- orthorhombic VPS in Immm, no. 71: DFT-PBE volume of the unit cell 171.1 Å³, number of formula units Z 4
- tetragonal HfNbZn6 in P4/mmm, no. 123: SevenNet-l3i5 (machine-learned potential) unit cell volume 127.3 Å³, number of atoms in the cell 8
- CsCl-type RuAl: optB88-vdW cell volume V 27.09 Å³, number of formula units Z 1, volume per atom 13.55 Å³
- orthorhombic HfTi3C4 in Cmce, no. 64: DFT-PBEsol volume of the unit cell (32 atoms) 357.8 Å³, volume per atom 11.18 Å³
- Ag3PuCl2F6 in P-1: DFT-r2SCAN unit cell volume 221.0 Å³, number of formula units Z 1
- orthorhombic Hg2AlPSe2 in Imm2, no. 44: DFT-HSE06 unit cell volume 309.8 Å³, number of atoms in the cell 12
- HfTeH2 in R3m: DFT-r2SCAN volume of the unit cell (hexagonal axes, Z = 3) 165.0 Å³, volume per atom 13.75 Å³
- orthorhombic MgTa2S6 in Imm2, no. 44: DFT-PBEsol unit cell volume 381.8 Å³, number of formula units Z 2
- Mo2PtNi in Pmmm: TM conventional cell volume (4 atoms) 56.14 Å³, volume per atom 14.03 Å³
- tetragonal In4AsPBi2 in I-4, no. 82: DFT-r2SCAN cell volume V (16 atoms) 516.2 Å³, volume per atom 32.27 Å³
- tetragonal SrPt2GaSi in P4/nmm, no. 129: DFT-r2SCAN unit-cell volume 189.9 Å³, number of formula units Z 2
- C10H7N3 in P-1: PET-MAD-S 1.6+D3(BJ) (machine-learned potential) cell volume V (Z = 2) 412.0 Å³
- CdHgZnTe3 in C2: MACE-MPA-0 (machine-learned potential) unit cell volume (12 atoms) 413.1 Å³
- monoclinic Cr2SeO5 in C2/m, no. 12: PBE+U unit cell volume (32 atoms) 471.0 Å³
- cubic Laves phase YIr2: vdW-DF2 cell volume (24 atoms) 469.4 Å³
- C6H12O in Pc: r2SCAN+rVV10 volume of the unit cell 564.7 Å³, number of atoms in the cell 76
- trigonal As2PS6 in P-31m, no. 162: r2SCAN+rVV10 cell volume V (Z = 1) 182.8 Å³, volume per atom 20.31 Å³
- AlB3N4 in Imm2: PET-OMAD-S+D3(BJ) (machine-learned potential) unit cell volume (Z = 2) 150.8 Å³
- monoclinic AgAsSe3 in C2/m, no. 12: r2SCAN+rVV10 unit cell volume 482.2 Å³, number of atoms in the cell 20
- cubic Ga3AlN4 in P-43m, no. 215: GFN1-xTB (tight binding) volume of the conventional unit cell (8 atoms) 102.0 Å³
- cubic Hf6Ni7Ga16 in Fm-3m, no. 225: DFT-r2SCAN volume of the conventional unit cell (Z = 4) 1704 Å³
- rhombohedral CrTa11N12 in R32, no. 155: DFT-PBEsol volume of the conventional unit cell (hexagonal axes) 751.0 Å³, number of atoms in the cell 72
- Bi2Ga2Te5 in P-3m1: rev-vdW-DF2 cell volume V 276.8 Å³, number of atoms in the cell 9
- cubic Zr4C3P in Pm-3m, no. 221: MS0 volume of the conventional unit cell 115.6 Å³, number of atoms in the cell 8
- cubic Hf3SnO8 in P-43m, no. 215: revTPSS conventional cell volume (12 atoms) 132.7 Å³
- LiBaBi in P-6m2: DFT (LDA) cell volume V 94.07 Å³, number of atoms in the cell 3
- tetragonal Ga2GeTe in I-42d, no. 122: DFT-HSE06 unit-cell volume (16 atoms) 428.2 Å³
- VMnFeZn in F-43m: MACE-MPA-0 (machine-learned potential) unit-cell volume (16 atoms) 198.3 Å³
- monoclinic LaPbO2Cl in P21/m, no. 11: DFT-HSE06 volume of the unit cell (Z = 2) 228.8 Å³
- Fe2MnAl in I4/mmm: DFT-r2SCAN unit cell volume 101.1 Å³, number of atoms in the cell 8
- tetragonal W4MoRe3 in P-4m2, no. 115: DFT-PBE volume of the unit cell 126.5 Å³, number of formula units Z 1
- Pt3Se4TeS in Cm: rVV10 cell volume (Z = 2) 399.0 Å³